Computed values

GGA-PBEsol gives Ti6Mn3TlCd2 intermetallic in Cmmm a lowest q = 0 optical phonon frequency ν_opt (minus sign if imaginary) of 78.57 cm⁻¹.

SevenNet-0 (machine-learned potential) predicts that Cr3Al intermetallic in Fm-3m has a lowest q = 0 optical phonon frequency ν_opt (minus sign if imaginary) of -76.02 cm⁻¹.

GGA-PBEsol predicts that Li4CaSb2 (lithium calcium antimonide) in R-3m has a lowest q = 0 optical phonon frequency ν_opt (minus sign if imaginary) of 68.16 cm⁻¹, a direction-averaged optical dielectric constant of 9.909 and an orientationally averaged refractive index in the long-wavelength limit of 3.148.

GGA-PBEsol gives Y2ZrN3 (yttrium zirconium nitride) in I4/mmm a lowest q = 0 optical phonon frequency ν_opt (minus sign if imaginary) of 166.6 cm⁻¹.

GGA-PBEsol predicts that ordered CdS0.6Te0.4 in I-4m2 has a lowest q = 0 optical phonon frequency ν_opt (minus sign if imaginary) of 26.95 cm⁻¹, a lattice thermal conductivity (κxx + κyy + κzz)/3 at 300 K of 3.296 W m⁻¹ K⁻¹, an in-plane (⊥ c) lattice thermal conductivity at 300 K of 3.744 W m⁻¹ K⁻¹ and an average lattice thermal conductivity of the isotopically pure crystal at 300 K of 3.349 W m⁻¹ K⁻¹.

r²SCAN gives Ca3WO6 (calcium tungsten oxide) in C2/m (-1.5% uniaxial strain along [100]) a lowest q = 0 optical phonon frequency ν_opt (minus sign if imaginary) of 16.99 cm⁻¹, a direction-averaged optical dielectric constant of 4.046 and an orientationally averaged refractive index in the long-wavelength limit of 2.011.

GGA-PBEsol predicts that BaLaCuSe3 (barium lanthanum copper selenide) in Cmcm has a lowest q = 0 optical phonon frequency ν_opt (minus sign if imaginary) of 42.41 cm⁻¹, a direction-averaged optical dielectric constant of 7.654 and an orientationally averaged refractive index in the long-wavelength limit of 2.767.

GGA-PBEsol gives FeCo2AlC (iron cobalt aluminum carbide) in P4/mmm (-1% biaxial strain in the (100) plane) a lowest q = 0 optical phonon frequency ν_opt (minus sign if imaginary) of 186.9 cm⁻¹.

r2SCAN+rVV10 predicts that Ta3S2 (tantalum sulfide) in I4/mmm has a lowest q = 0 optical phonon frequency ν_opt (minus sign if imaginary) of 61.97 cm⁻¹.

As measured, unstrained ZnS (phase not stated) has an electronic permittivity of 5.14 (298 K) and a refractive index of 2.35 (nominal, over 0.4-20 um). r²SCAN gives 10H-ZnS in P6_3mc (+1.5% biaxial strain in the (11-20) plane) a lowest q = 0 optical phonon frequency ν_opt (minus sign if imaginary) of 27.37 cm⁻¹, a direction-averaged optical dielectric constant of 5.427 and an orientationally averaged refractive index in the long-wavelength limit of 2.329.

HSE gives CoTe (cobalt telluride) in P6_3/mmc a lowest q = 0 optical phonon frequency ν_opt (minus sign if imaginary) of 125.9 cm⁻¹.

GGA-PBEsol gives Mn6SiGe2 in P-62m a lowest q = 0 optical phonon frequency ν_opt (minus sign if imaginary) of 130.4 cm⁻¹.

GGA-PBEsol gives LiNaTeO4 in I-4 (+2.4% uniaxial strain along [110]) a lowest q = 0 optical phonon frequency ν_opt (minus sign if imaginary) of 135.4 cm⁻¹.

PET-OMat-S (machine-learned potential) gives YScTe (yttrium scandium telluride) in P4/nmm a lowest q = 0 optical phonon frequency ν_opt (minus sign if imaginary) of 80.20 cm⁻¹.

PET-OMAD-S (machine-learned potential) predicts that Li2CaPbBr6 (lithium calcium lead bromide) in R3 has a lowest q = 0 optical phonon frequency ν_opt (minus sign if imaginary) of 49.94 cm⁻¹.

SevenNet-l3i5 (machine-learned potential) predicts that Rh4Ga3Ge (rhodium gallium germanide) in P4/mmm has a lowest q = 0 optical phonon frequency ν_opt (minus sign if imaginary) of 30.42 cm⁻¹.

PET-OMAD-S+D3(BJ) (machine-learned potential) gives CSe2 in Cmce (remark: doubtful: it relaxed to a cell whose proportions differ from the given one's by over 8%) a lowest q = 0 optical phonon frequency ν_opt (minus sign if imaginary) of 36.61 cm⁻¹.

GGA-PBEsol gives Zn3CdSe2Te2 in Pm a lowest q = 0 optical phonon frequency ν_opt (minus sign if imaginary) of 38.18 cm⁻¹.

r²SCAN predicts that GaInCu2Se2S2 in Fmm2 has a lowest q = 0 optical phonon frequency ν_opt (minus sign if imaginary) of 62.21 cm⁻¹.

SevenNet-0 (machine-learned potential) predicts that Au2CuSn in R3m has a lowest q = 0 optical phonon frequency ν_opt (minus sign if imaginary) of 59.28 cm⁻¹.

PET-OMat-S (machine-learned potential) gives VP (vanadium phosphide) in I4_1md a lowest q = 0 optical phonon frequency ν_opt (minus sign if imaginary) of 218.3 cm⁻¹.

r²SCAN gives AlInAu2S2Se2 in C2 (-1% biaxial strain in the (010) plane) a lowest q = 0 optical phonon frequency ν_opt (minus sign if imaginary) of 22.10 cm⁻¹, a direction-averaged optical dielectric constant of 6.877 and an orientationally averaged refractive index in the long-wavelength limit of 2.622.

PET-MAD-S 1.6 (machine-learned potential) gives HfZrNb2Ge2 (hafnium zirconium niobium germanide) in I4mm a lowest q = 0 optical phonon frequency ν_opt (minus sign if imaginary) of 94.89 cm⁻¹.

HSE gives PbSi3CGe3 in Pmm2 (+3.6% biaxial strain in the (100) plane) a lowest q = 0 optical phonon frequency ν_opt (minus sign if imaginary) of 80.18 cm⁻¹.

PET-OMat-S (machine-learned potential) gives Mg2GeSiAs4 in I-4 a lowest q = 0 optical phonon frequency ν_opt (minus sign if imaginary) of 72.35 cm⁻¹.

GGA-PBEsol predicts that PdAuAgSn intermetallic in I-4m2 has a lowest q = 0 optical phonon frequency ν_opt (minus sign if imaginary) of 87.30 cm⁻¹.

r²SCAN predicts that YLaCN2O2 in P3m1 has a lowest q = 0 optical phonon frequency ν_opt (minus sign if imaginary) of 104.2 cm⁻¹, a lattice thermal conductivity (κxx + κyy + κzz)/3 at 300 K of 4.477 W m⁻¹ K⁻¹, an in-plane (⊥ c) lattice thermal conductivity at 300 K of 5.478 W m⁻¹ K⁻¹, a lattice thermal conductivity in the c direction at 300 K of 2.476 W m⁻¹ K⁻¹ and an average lattice thermal conductivity of the isotopically pure crystal at 300 K of 4.477 W m⁻¹ K⁻¹.

rev-vdW-DF2 gives YZrIn2 intermetallic in Fm-3m a lowest q = 0 optical phonon frequency ν_opt (minus sign if imaginary) of 119.2 cm⁻¹.

r²SCAN predicts that Y2CN2O2 in P-3m1 (+1.5% biaxial strain in the (0001) plane) has a lowest q = 0 optical phonon frequency ν_opt (minus sign if imaginary) of 121.4 cm⁻¹, a lattice thermal conductivity (κxx + κyy + κzz)/3 at 300 K of 7.600 W m⁻¹ K⁻¹, an in-plane (⊥ c) lattice thermal conductivity at 300 K of 8.623 W m⁻¹ K⁻¹, a lattice thermal conductivity in the c direction at 300 K of 5.553 W m⁻¹ K⁻¹ and an average lattice thermal conductivity of the isotopically pure crystal at 300 K of 7.602 W m⁻¹ K⁻¹.

HSE predicts that ScMoN3 (scandium molybdenum nitride) in Ama2 (+4.5% biaxial strain in the (100) plane, other dimensions held) has a lowest q = 0 optical phonon frequency ν_opt (minus sign if imaginary) of -137.0 cm⁻¹.

r²SCAN gives ZnMg3Si2O8 in R-3m (on the lattice of Mg3ZnGe2O8) a lowest q = 0 optical phonon frequency ν_opt (minus sign if imaginary) of 114.1 cm⁻¹, a direction-averaged optical dielectric constant of 3.142, an orientationally averaged refractive index in the long-wavelength limit of 1.773 and a signed birefringence (nε − nω) of -0.029.

HSE gives Heusler InPd2Mn (+1.5% biaxial strain in the (001) plane) a lowest q = 0 optical phonon frequency ν_opt (minus sign if imaginary) of 101.3 cm⁻¹.